Calculated properties

| Compound | Space group | Theory | Remark | Result |
|---|---|---|---|---|
| Li2MgIn | Fm-3m | r2SCAN meta-GGA | - | unit cell volume (Z = 4) 297.4 Å³ |
| Pt2AgIn4 | R-3m | DFT (PBEsol) | - | unit cell volume (hexagonal axes) 452.1 Å³; number of atoms in the cell 21 |
| Ir$_{3}$Ca$_{5}$S$_{4}$O$_{8}$ | Amm2 | r2SCAN meta-GGA | doubtful | unit cell volume (Z = 2) 605.4 Å³ |
| B2 sodium chloride | - | r2SCAN0 | - | unit cell volume (Z = 1) 41.24 Å³ |
| BiLaSr$_{23}$Te$_{7}$O$_{48}$ | P$\bar{1}$ | r2SCANh | - | unit cell volume 1193 Å³; number of formula units Z 1 |
| SnPd$_{2}$CaSi | I4mm | DFT (PBEsol) | - | unit cell volume 194.8 Å³; number of atoms in the cell 10; volume per atom 19.48 Å³ |
| CaB$_{2}$C$_{6}$ | Amm2 | r2SCAN+rVV10 | - | unit cell volume 204.3 Å³; number of atoms in the cell 18; volume per atom 11.35 Å³ |
| Pd$_{8}$Si$_{2}$Te | C2/m | r2SCAN meta-GGA | - | unit cell volume (Z = 2) 340.6 Å³ |
| YP (yttrium phosphide) | Fm$\bar{3}$m | MS-B86bl | - | unit cell volume (Z = 4) 184.9 Å³ |
| CuO (cupric oxide) | P6$_{3}$mc | DFT (PBEsol) | - | unit cell volume (4 atoms) 44.05 Å³ |
| fcc rhodium | - | DFT-LDA | - | unit cell volume (4 atoms) 53.09 Å³; volume per atom 13.27 Å³ |
| Ag2TaNbO6 | R3 | MACE-MPA-0 (machine-learned potential) | - | unit cell volume (hexagonal axes) 380.4 Å³; number of formula units Z 3 |
| Hf$_{3}$Br$_{2}$Cl$_{4}$ | P3m1 | BEEF-vdW | - | unit cell volume (Z = 1) 213.7 Å³ |
| CaIn2Sb | P4/mmm | AM05 | - | unit cell volume 105.2 Å³; number of atoms in the cell 4 |
| Rh$_{6}$TaW | P$\bar{6}$m2 | MACE-MPA-0 (machine-learned potential) | - | unit cell volume (8 atoms) 116.6 Å³ |
| CaAlSi | P4/nmm | r2SCAN meta-GGA | - | unit cell volume 125.8 Å³; number of atoms in the cell 6; volume per atom 20.96 Å³ |
| fcc tin | - | r2SCAN meta-GGA | doubtful: the k-mesh, or the interpolation on it, may be too coarse | unit cell volume (4 atoms) 109.7 Å³ |
| LaBa$_{4}$O$_{5}$ | I4 | r2SCAN+rVV10 | - | unit cell volume 400.0 Å³; number of atoms in the cell 20 |
| AgBa$_{2}$LiAs$_{2}$ | P$\bar{6}$m2 | PET-OMAD-S+D3(BJ) (machine-learned potential) | - | unit cell volume (6 atoms) 151.4 Å³; volume per atom 25.23 Å³ |
| Ni$_{4}$Pd$_{5}$ | Immm | r2SCAN meta-GGA | - | unit cell volume (Z = 2) 239.3 Å³ |
| Y$_{3}$CF$_{5}$ | P$\bar{6}$2m | AM05 | - | unit cell volume (9 atoms) 128.6 Å³; volume per atom 14.29 Å³ |
| Rh$_{5}$LaSrAs$_{2}$ | P4/mmm | r2SCAN meta-GGA | - | unit cell volume 166.3 Å³; number of atoms in the cell 9; volume per atom 18.48 Å³ |
| umangite (Cu$_{3}$Se$_{2}$) | - | DFT (PBEsol) | - | unit cell volume 169.6 Å³; number of atoms in the cell 10 |
| Sn2SiGeO8 | Immm | rigid-ion Morse (force field) | - | unit cell volume 248.7 Å³; number of formula units Z 2 |
| NbTaZrN$_{3}$ | C2/c | DFT (PBE) | - | unit cell volume (24 atoms) 270.1 Å³ |
| KBS$_{2}$O$_{8}$ | P1 | HSE06 hybrid DFT | - | unit cell volume (Z = 1) 163.2 Å³ |
| Zn$_{4}$SSe$_{2}$Te | Amm2 | DFT-LDA | - | unit cell volume 357.7 Å³; number of formula units Z 2 |
| CuSbS$_{2}$ (copper antimony disulfide) | Pnma | DFT (PBEsol) | - | unit cell volume (16 atoms) 320.0 Å³; volume per atom 20.00 Å³ |
| Al$_{3}$WTi$_{2}$ | Cmmm | DFT (PBEsol) | - | unit cell volume (12 atoms) 185.2 Å³ |
| AgFeNa$_{2}$As$_{2}$ | P$\bar{4}$m2 | r2SCAN meta-GGA | - | unit cell volume 122.6 Å³; number of atoms in the cell 6 |
| CdCN$_{2}$ (cadmium cyanamide) | I$\bar{4}$m2 | PET-OMat-S (machine-learned potential) | - | unit cell volume 138.9 Å³; number of formula units Z 2 |
| chenite Pb$_{4}$CuS$_{2}$O$_{14}$H$_{6}$ | - | r2SCAN meta-GGA | - | unit cell volume 330.5 Å³; number of formula units Z 1 |